r2SCAN0 predicts that In4AsPSb2 [Cm] (+2.4% shear strain between [010] and [100]) (remark: doubtful: the step to a band edge, which was taken from another method's bands, may not hold here) has a calculated band gap of 1.2 eV.
r2SCAN+rVV10 predicts that tetradymite-type Hf2PTe2 has a Hf–P nearest-neighbor distance of 2.62 Å and a Hf–Te nearest-neighbor distance of 2.87 Å.
HSE06 gives Al4P2AsSb [R3m] a calculated band gap of 0.9 eV.
r2SCAN+rVV10 gives La6As3Te2Se [C2/m] a CIELAB lightness L* of 58, a color coordinate a* of -8, a yellowness (b*) of -3 and a C* value in CIELAB color space of 8.
r2SCAN+rVV10 predicts that TaAgTl2S4 [P2_1/c] has a B/G ratio of 2.70, a longitudinal speed of sound of 2.63 km/s, a vt of 1.31 km/s, an average elastic wave velocity vm of 1.47 km/s, a ΘD of 148 K and a κ_min of 0.33 W/(m K).
r2SCAN+rVV10 gives Pb3Te2Cl2 [C2/m] an atomic volume of 35 A^3/atom.
r2SCAN+rVV10 predicts that tetragonal barium hydride iodide (001) on cubic silicon (111) has a minimum atom–atom distance between film and substrate of 2.74 Å.
r2SCAN+rVV10 gives a-(PbO)0.48(TeO2)0.52 (remark: a learned potential made the glass) a mass per unit volume of 6.675 g/cm3, an elastic modulus of 26.568 GPa, an average cation coordination number of 4.466, an average bond distance of 2.248 Å and a formation energy E_f of -1.202 eV per atom.